C13H12Cl2O6Zn (P-1) / HSE06 / computed bandgap 3.38 eV
In2Te5(I) (Cc), at 300 K / r2SCAN+rVV10 / cutoff frequency for 50% of the phonon heat transport in 100 nm grains 32 cm^-1 / cutoff frequency for 90% of the phonon heat transport in 100 nm grains 71 cm^-1
Ta2Ru2PtCo3 (C2/m) / PET-OMat-S (machine-learned potential) / ΔH_f -0.28 eV per atom
Tl6MgCl8 (Fm-3m) / r2SCAN+rVV10 / electron band mass 0.34 m_e
Rb3YF6 (Fm-3m) / r2SCAN+rVV10 / magnetic moment per atom 0.00 μB/atom
MgZnSe2 (Pmn21), electrons / r2SCAN + SOC / Seebeck coefficient S at T = 900 K and doping concentration 1e+18 cm⁻³ -418 uV/K / Seebeck coefficient S at T = 900 K and doping concentration 1e+19 cm⁻³ -227 uV/K / Seebeck coefficient S at T = 900 K and doping concentration 1e+20 cm⁻³ -81 uV/K
TiNi4Rh (F-43m) / r2SCAN / real part of the relative permittivity at 633 nm -3.6 / imaginary part of the dielectric constant at a wavelength of 633 nm 33
Nb(110) on Al2O3(100) (β-gallia structure) / r2SCAN+rVV10 (remark: this method failed a lab check: a work of adhesion's change between two substrates) / interface separation energy 0.840 J/m^2 / metal–substrate work of adhesion W_a (not exceeding 2σ_metal) 0.842 J/m^2 / contact angle 131 deg
V1.5Cr0.5O3 (C2/c), random solid solution / r2SCAN+U / V/N 10.0 A^3/atom
Ba2CuWO6 (I4/mmm), neutral Ba vacancy, periodic cell with 30 atoms / optPBE-vdW (remark: doubtful: the moment doesn't fit the electron count, so bands are partly filled on this k-mesh) / net spin magnetic moment per cell 3.114 Bohr magnetons / max. atomic spin moment m_s 0.645 Bohr magnetons
Hf4Fe4Cu2Rh2AlIn3 (Fmm2), -1% biaxial strain in the (001) plane / PBEsol / lattice parameter a 8.666 Å / cell parameter along the b axis 8.692 Å / c lattice constant 12.73 Å / ρ_calc 11.37 g/cm3 / average nearest-neighbor distance ⟨d_NN⟩ 2.629 Å / smallest first-neighbour distance of aluminum 2.564 Å
In5Ga3Te20 (I-4) / r2SCAN+rVV10 / ρ_calc 5.94 g/cm3 / E_compound − E_competing phases 5 meV per atom / cohesion energy 2.88 eV per atom
La3CuN3 (P4/mmm) / r2SCAN / computed bandgap 0.00 eV
AgZn3 (Pmm2) / r2SCAN / unscreened Drude ħω_p 8.77 eV / lowest of the three principal unscreened plasma energies 8.70 eV / lowest plasmon excitation energy 11.50 eV / plasmonic figure of merit −ε′/ε″ at 633 nm 0.20 / solar absorptivity of the opaque material 24 % / visible transmittance T_vis at a film thickness of 10 nm 13 %
alpha-quartz SiO2, defect pair of Sn incorporated on the Si sublattice and C incorporated on the Si sublattice / HSE06 (remark: the host may rearrange around C_Si–Sn_Si(-1); the host may rearrange around C_Si–Sn_Si(-2)) / (−1/−2) charge transition level above the VBM 5.89 eV / (−1/−2) charge transition level below the CBM 1.90 eV
Li6CuB4O10 (P1) / r2SCAN+U / Curie–Weiss θ -0.23 K
interface of GaAs with MgS, (110) orientation, at the in-plane lattice constant of Ge / HSE06 + SOC (remark: this method failed a lab check: barrier for electrons) / E_c(second layer) - E_c(first layer) 0.539 eV
spinel HgCr2O4 / r2SCAN+U / Curie point 35 K / MFA critical temperature T_c 65 K / Curie–Weiss θ 65 K / magnon bandwidth 18 meV / D_sw 9.1 meV Å² / micromagnetic exchange stiffness 0.27 pJ/m; vs experiment: Curie-Weiss temperature = -32 K (spinel)
NiTa1.5Sb0.5O6 (P42/mnm), random solid solution / HSE06 / computed bandgap 4.56 eV
C4H12N2NiO6S2 (P21/c) / r2SCAN+rVV10 / average atomic basin volume of nitrogen from Bader analysis 11.9 Å3 / average atomic basin volume of hydrogen from Bader analysis 4.9 Å3 / average atomic basin volume of nickel from Bader analysis 9.1 Å3 / average atomic basin volume of carbon from Bader analysis 8.0 Å3 / average atomic basin volume of oxygen from Bader analysis 15.8 Å3 / average atomic basin volume of sulfur from Bader analysis 5.1 Å3
CaFeZn2H8 (P-3) / r2SCAN / effective mass of electrons in the (001) plane 1.2 m_e / electron effective mass along [001] 0.54 m_e
NiPt4 (I4/m) / r2SCAN / ρ_calc 19.16 g/cm3 / E_compound − E_competing phases 35 meV per atom / cohesion energy 5.50 eV per atom / DOS at E_F 1.18 per eV per atom
Y2FeIr4B4 (Fmmm) / r2SCAN / abs. cross section per particle volume (small sphere in water, 400–700 nm) 13 μm²/μm³ / abs. cross section per particle volume (small sphere in water, 700–1350 nm) 3.7 μm²/μm³
MgZn2WN4 (I-42m) / PBEsol / C33 189.5 GPa / C44 80.71 GPa / ν_H 0.316 / longitudinal wave speed c_L in a polycrystal 5.922 km s⁻¹ / transverse acoustic velocity v_T in polycrystalline form 3.070 km s⁻¹ / Θ_D (elastic) 442.9 K
PdO2F5 (P1), at 1 GPa / r2SCAN+D3(BJ) (remark: doubtful) / refractive index n (λ = 589 nm) 1.740 / 589 nm extinction coefficient 0.725
LiAg2US4 (P2/m) / r2SCAN / silver 4d occupation number per atom 9.8 / mean energy of the filled silver 4d states measured from the valence band edge -3.59 eV / uranium 6d occupation number per atom 2.6 / uranium 5f occupation number per atom 2.9 / mean energy of the filled uranium 5f states measured from the valence band edge -1.44 eV / sulfur 3p occupation number per atom 4.6
Ta2WTi (Fm-3m), in the Ta2WRu lattice / LDA (VWN) (remark: doubtful) / average v_F 4.910 10⁵ m/s
Mg3Nb2O8 (C2/m), -3% [001] uniaxial strain / HSE06+BSE / electron–hole binding energy of the lowest direct excitonic state 1.658 eV / E_X (lowest bright state) 4.820 eV / RI at 589 nm (incl. excitons) 1.965
MnC6H2O4N2·2H2O (P-1) / r2SCAN+rVV10 / mean Bader charge on manganese atoms 1.57 e / mean Bader charge on carbon atoms 0.97 e / mean Bader charge on oxygen atoms -1.28 e / mean Bader charge on nitrogen atoms -1.32 e / mean Bader charge on hydrogen atoms 0.49 e
Tl3RhPa2Se6 (C2/m) / r2SCAN+rVV10 / resistivity–mean free path product along the worst axis 116 ×10⁻¹⁶ Ω m² / spin polarization P of the electric current 51 %
Sc3GaO6 (Cmc21), free carriers (electrons) / r2SCAN + SOC / maximum S²σ/τ at 300 K 23 ×10¹⁰ W/(m K² s) / maximum S²σ/τ at 600 K 29 ×10¹⁰ W/(m K² s) / maximum S²σ/τ at 900 K 30 ×10¹⁰ W/(m K² s)
TlBO2 (P41), B 1s core-level photoemission / HSE06 / BE relative to the VBM 188.90 eV